Task: estimate the r2SCAN result for CrRu7Si8 (space group No. 146).
Answer: magnetic moment 0.00 μB/formula unit

Task: estimate the optB88-vdW result for CrPS4 (space group No. 12) (remark: other calculations of this phase find no net moment).
Answer: net moment per formula unit 3.0 μB

Q: What does r2SCAN give for Rb2S5 (space group No. 19)?
A: The magnetic moment is 0.00 μB per formula unit.

Q: What does PBEsol give for NaZnP (space group P63/mmc)?
A: The magnetic moment is 0.00 μB/formula unit.